Formula & Space group & Functional & Lowest optical-branch frequency at the BZ center (negative for an imaginary mode) [cm^-1] \\
\hline
orthorhombic CaLaIrZn & Amm2, orthorhombic & PET-OMat-S (machine-learned potential) & 75.35 \\
Cu3Au-type PdCu3 & - & MEAM (force field) & 124.8 \\